First-principles data

Within r²SCAN, B2 LaTl is found to have a unit cell volume of 62.95 Å³ and a number of formula units Z of 1. Within vdW-DF3-opt1, HfS<sub>2</sub>Te<sub>2</sub>Zr in P-3m1, no. 164 is found to have a conventional cell volume of 152.6 Å³ and a number of formula units Z of 1. Within r²SCAN, Mg<sub>2</sub>O<sub>4</sub>Ti in Pbam, no. 55 is found to have a unit cell volume of 142.7 Å³ and a number of atoms in the cell of 14. Within r²SCAN+rVV10, Hg<sub>5</sub>S<sub>2</sub>SeTe<sub>2</sub> in C2/m, no. 12 is found to have a unit-cell volume of 482.3 Å³ and a number of formula units Z of 2. TaNbFe4In2 in R-3m was studied in PBE, where its unit cell volume (hexagonal axes, 24 atoms) equals 344.3 Å³ and its volume per atom equals 14.35 Å³. Within r²SCAN+rVV10, C<sub>10</sub>H<sub>7</sub>ClN<sub>4</sub> in P-1, no. 2 is found to have a unit cell volume of 442.6 Å³ and a number of atoms in the cell of 44. Within r²SCAN, AlCoFe<sub>2</sub> in Immm, no. 71 is found to have a conventional cell volume of 94.88 Å³, a number of atoms in the cell of 8 and a volume per atom of 11.86 Å³. Within r²SCAN+D3(BJ), LuO<sub>6</sub>Sr<sub>2</sub>W in C2/m, no. 12 is found to have a cell volume V of 269.4 Å³ and a number of atoms in the cell of 20. Ba<sub>4</sub>Bi<sub>4</sub>CuIn in P2<sub>1</sub>, no. 4 was studied in r²SCAN, where its volume of the unit cell (60 atoms) equals 2325 Å³. Within PET-OMAD-S (machine-learned potential), Al<sub>3</sub>Pt in P-6m2, no. 187 is found to have a volume of the conventional unit cell (Z = 1) of 62.26 Å³ and a volume per atom of 15.57 Å³. F<sub>9</sub>FeNi<sub>2</sub>Rb<sub>3</sub> in P6<sub>3</sub>/mmc, no. 194 was studied in PBE+U, where its volume of the conventional unit cell equals 453.9 Å³ and its number of atoms in the cell equals 30. Within r²SCAN, CoGeRuSc in F-43m, no. 216 is found to have a conventional cell volume of 219.5 Å³, a number of atoms in the cell of 16 and a volume per atom of 13.72 Å³. Cl<sub>6</sub>PuRb<sub>3</sub> in P2<sub>1</sub>/c, no. 14 was studied in r²SCAN+U, where its unit cell volume equals 707.8 Å³, its number of atoms in the cell equals 20 and its volume per atom equals 35.39 Å³. LiN<sub>4</sub>SbTa<sub>2</sub> in I-4m2, no. 119 was studied in PET-MAD-S 1.6 (machine-learned potential), where its volume of the unit cell equals 174.5 Å³ and its number of atoms in the cell equals 16. Ir<sub>2</sub>NiSr<sub>2</sub> in Immm, no. 71 was studied in r²SCAN, where its unit cell volume equals 218.3 Å³ and its number of atoms in the cell equals 10. Within vdW-DF2, Au<sub>5</sub>F<sub>8</sub>In in I-4m2, no. 119 is found to have a volume of the conventional unit cell (Z = 2) of 445.2 Å³.